DFT results

Within r2SCAN, C on O's site next to interstitial F in monoclinic ZrO2 (P21/c) (remark: C_O–F_i(+3) can rearrange into a lower defect; C_O–F_i can rearrange into a lower defect; the host may rearrange around C_O(+4); F_i can rearrange into a lower defect) is found to have an E_bind (C_O^4+ + F_i^- ⇌ (C_O-F_i)^3+, positive if bound) of 2.24 eV.

Within r2SCAN, N on Se's site next to P on Se's site in 2H-WSe2 (P63/mmc) is found to have an E_bind (N_Se^0 + P_Se^0 ⇌ (N_Se-P_Se)^0, positive if bound) of 0.20 eV and an E_bind (N_Se^0 + P_Se^- ⇌ (N_Se-P_Se)^-, positive if bound) of 0.01 eV.

Within HSE06, the (S_O + H_i) complex in wurtzite ZnO (P6_3mc) is found to have an E_bind (S_O^0 + H_i^+ ⇌ (S_O-H_i)^+, positive if bound) of 0.10 eV.

The (P_In + Se_P) complex in cubic InP (F-43m) was studied in HSE06, where its E_bind (Fermi level at the valence band maximum, positive if bound) equals -1.07 eV, its E_bind (Fermi level in the middle of the gap, positive if bound) equals 0.10 eV, its E_bind (Fermi level at the conduction band minimum, positive if bound) equals 0.82 eV and its E_bind (neutral defects, positive if bound) equals 0.82 eV.

The (F_C + P_C) complex in 4H-SiC was studied in HSE06, where its E_bind (Fermi level in the middle of the gap, positive if bound) equals 0.64 eV, its E_bind (Fermi level at the conduction band minimum, positive if bound) equals 1.61 eV and its E_bind (neutral defects, positive if bound) equals 1.72 eV.

The (Vac_Si + Li_i) complex in quartz (SiO2) (P3_221) was studied in r2SCAN (remark: the host may rearrange around v_Si–Li_i(0)), where its E_bind (Vac_Si^- + Li_i^+ ⇌ (Vac_Si-Li_i)^0, positive if bound) equals 2.53 eV.

The (Ca_Y + F_O) complex in bixbyite Y2O3 was studied in r2SCAN, where its E_bind (Ca_Y^- + F_O^+ ⇌ (Ca_Y-F_O)^0, positive if bound) equals 0.54 eV.

The (Al_Ti + Mg_Ti) complex in anatase TiO2 was studied in HSE06 (remark: the host may rearrange around Al_Ti–Mg_Ti(0); the host may rearrange around Mg_Ti(+1)), where its E_bind (Al_Ti^- + Mg_Ti^+ ⇌ (Al_Ti-Mg_Ti)^0, positive if bound) equals 1.38 eV.

Ag on Cd's site next to As on Te's site in zinc-blende CdTe (F-43m) was studied in HSE06 (remark: the host may rearrange around As_Te(+1)), where its E_bind (Fermi level at the valence band maximum, positive if bound) equals 0.89 eV.

The (Al_Ge + Vac_O) complex in quartz-type GeO2 was studied in HSE06 (remark: a lower state of Al_Ge–v_O(+2) may be missing), where its E_bind (Al_Ge^0 + Vac_O^2+ ⇌ (Al_Ge-Vac_O)^2+, positive if bound) equals 0.66 eV.

Within HSE06, the (Al_Si + N_O) complex in zircon (ZrSiO4) (remark: the host may rearrange around Al_Si–N_O(+2)) is found to have an E_bind (Al_Si^- + N_O^3+ ⇌ (Al_Si-N_O)^2+, positive if bound) of 3.17 eV.

Within PBE0, the (Y_Hf + F_i) complex in monoclinic HfO2 (P2_1/c) (remark: Y_Hf–F_i(0) can rearrange into a lower defect; the host may rearrange around Y_Hf–F_i(0); Y_Hf–F_i can rearrange into a lower defect; F_i(+1) can rearrange into a lower defect; F_i can rearrange into a lower defect) is found to have an E_bind (Y_Hf^- + F_i^+ ⇌ (Y_Hf-F_i)^0, positive if bound) of 0.82 eV.

Within HSE06, the (Y_Ca + F_i) complex in fluorite CaF2 is found to have an E_bind (Y_Ca^+ + F_i^0 ⇌ (Y_Ca-F_i)^+, positive if bound) of 0.02 eV and an E_bind (Y_Ca^+ + F_i^- ⇌ (Y_Ca-F_i)^0, positive if bound) of 0.61 eV.

Within PBE0, the (F_O + F_i) complex in monoclinic Ga1 In1 O4 Zn1 (P2/m) (an ordered alloy) (remark: F_i can rearrange into a lower defect) is found to have an E_bind (F_O^+ + F_i^0 ⇌ (F_O-F_i)^+, positive if bound) of 0.45 eV and an E_bind (F_O^+ + F_i^- ⇌ (F_O-F_i)^0, positive if bound) of 0.88 eV.

Within HSE06, the (C_Al + La_Al) complex in alpha-Al2O3 (R-3c) (remark: C_Al–La_Al(+3) may not be converged; the host may rearrange around C_Al–La_Al(+3)) is found to have an E_bind (C_Al^2+ + La_Al^+ ⇌ (C_Al-La_Al)^3+, positive if bound) of 0.59 eV.